Computed values

Y8SiTe4Se3 (R-3m, No. 166) was studied in r2SCAN+rVV10, where its normalized first moment of the occupied Te 5p projected density of states about E_F equals -4.18 eV, its selenium 4p occupation number per atom equals 4.6 and its normalized first moment of the occupied Se 4p projected density of states about E_F equals -5.25 eV.
Within r2SCAN+rVV10, La4GeBiS2 (P2/m, No. 10) is found to have a normalized first moment of the occupied Ge 4p projected density of states about E_F of -1.22 eV, a bismuth 6s occupation number per atom of 1.5, a normalized first moment of the occupied Bi 6s projected density of states about E_F of -10.63 eV, a bismuth 6p occupation number per atom of 3.6, a normalized first moment of the occupied Bi 6p projected density of states about E_F of -2.09 eV and a sulfur 3p occupation number per atom of 4.6.
La2YP2 (P4/mbm, No. 127) was studied in r2SCAN+rVV10, where its normalized first moment of the occupied P 3p projected density of states about E_F equals -3.11 eV.
La7As5Te (Cmcm, No. 63) was studied in r2SCAN+rVV10, where its normalized first moment of the occupied As 4p projected density of states about E_F equals -2.49 eV, its tellurium 5s occupation number per atom equals 1.6, its normalized first moment of the occupied Te 5s projected density of states about E_F equals -12.24 eV, its tellurium 5p occupation number per atom equals 4.5 and its normalized first moment of the occupied Te 5p projected density of states about E_F equals -4.00 eV.
Zr4SnC2P (P-6m2) was studied in r²SCAN, where its normalized first moment of the occupied C 2p projected density of states about E_F equals -3.07 eV, its phosphorus 3p occupation number per atom equals 3.8 and its normalized first moment of the occupied P 3p projected density of states about E_F equals -2.91 eV.
Sn4Se3S (P2/c) was studied in r2SCAN+rVV10, where its normalized first moment of the occupied S 3p projected density of states about E_F equals -3.93 eV.
MgSnSb (P21/m, No. 11) was studied in r2SCAN+rVV10, where its normalized first moment of the occupied Sb 5p projected density of states about E_F equals -2.45 eV.